First-principles data

Cs3RbCa2H8 (Amm2) was studied in revM06 (remark: doubtful: it includes the strain energy of another functional's geometry), where its Cs2CaH4–Rb2CaH4 mixing energy (I4/mmm endmembers as reference) equals 3.416 meV per atom.